Calculated properties

hexagonal Y3Ni2Au3 in P-62m by PBEsol+DMFT → Sommerfeld coefficient 11.832 mJ/(mol K²)
YNi2Al10 in Cmcm by DFT (r2SCAN) → hull distance 63 meV atom⁻¹, energy of cohesion 4.15 eV atom⁻¹, density of states at the Fermi level 0.45 per eV per atom, γ_band 13.9 mJ/(mol K²), ρ 3.92 g cm⁻³
tetragonal Ti5Fe3 in P4/mmm by DFT (r2SCAN) → hull distance 47 meV atom⁻¹, energy of cohesion 4.80 eV atom⁻¹, density of states at the Fermi level 0.72 per eV per atom, γ_band 13.60 mJ/(mol K²), ρ 6.16 g cm⁻³
monoclinic arsenic pentasulfide (As2S5) in C2/c by r²SCAN+rVV10 → S_vib at 50 K 37.1 J/(mol K), S_vib at 100 K 88.9 J/(mol K), S_vib at 200 K 172.2 J/(mol K), S_vib at 298 K 231.7 J/(mol K), S_vib at 600 K 346.5 J/(mol K), S_vib at 1000 K 434.0 J/(mol K)